- monoclinic Bi2Sn4Se7 [C2/m], valence-band holes: r2SCAN + SOC (remark: The undoped crystal's own electrons and holes change the coefficient by 10 μV/K or more up to 10²⁰ per cm³ at 300 K, up to 10²⁰ at 600 K and up to 10²¹ at 900 K, and the second set's often at heavier doping and lower temperature too. Those values, of which some even have their sign reversed, hang on the overlap, and on giving electrons and holes the same relaxation time. r2SCAN can close a real gap. HSE06 gives these bands no gap) maximum PF/τ at 300 K 8.8 ×10¹⁰ W/(m K² s), maximum PF/τ at 600 K 8.7 ×10¹⁰ W/(m K² s), maximum PF/τ at 900 K 13 ×10¹⁰ W/(m K² s)